MgCu2SiS2Se2 (C2) was studied in MS0, where its cell volume equals 322.3 Å³ and its number of formula units Z equals 2. monoclinic C1 Ta4 Te5 (C2/m, no. 12) was studied in DFT-r2SCAN, where its cell volume (Z = 2) equals 469.6 Å³. Within MACE-MPA-0 (machine-learned potential), monoclinic niobium titanium vanadium sulfide (Nb2TiVS8) (Cm, no. 8) is found to have a cell volume (Z = 2) of 530.2 Å³ and a volume per atom of 22.09 Å³. Within HSE06+D3, HfW2O8 (P-3m1) is found to have a cell volume of 183.1 Å³ and a number of atoms in the cell of 11. Sr4Cu3Zn (R3m) was studied in DFT-r2SCAN, where its cell volume (hexagonal axes) equals 768.2 Å³, its number of atoms in the cell equals 24 and its volume per atom equals 32.01 Å³. tetragonal Zn-Sn compound ZnSn3 (I4/mmm, no. 139) was studied in DFT-r2SCAN, where its cell volume equals 195.9 Å³ and its number of formula units Z equals 2. Within r2SCAN-L, FeGaGe (F-43m) (remark: doubtful: a missing or small moment may come from starting with too little spin, or none) is found to have a cell volume of 179.1 Å³, a number of formula units Z of 4 and a volume per atom of 14.93 Å³. tetragonal Fe-Ga-Tl compound Fe3GaTl2 (P4/mmm, no. 123) was studied in DFT-PBEsol, where its cell volume (Z = 1) equals 92.48 Å³ and its volume per atom equals 15.41 Å³. Within DFT-r2SCAN, rhombohedral cadmium hafnate (R3c, no. 161) is found to have a cell volume (hexagonal axes, 30 atoms) of 383.1 Å³. zinc-blende SiGe was studied in PET-MAD-S 1.6 (machine-learned potential), where its cell volume equals 171.3 Å³ and its number of formula units Z equals 4. trigonal B2 In1 Sb3 (P3m1, no. 156) was studied in DFT-PBEsol, where its cell volume (Z = 2) equals 266.3 Å³. tetragonal Mn-Fe-Ni compound MnFeNi2 (I-4m2, no. 119) was studied in PET-OMat-S (machine-learned potential), where its cell volume equals 88.44 Å³ and its number of atoms in the cell equals 8.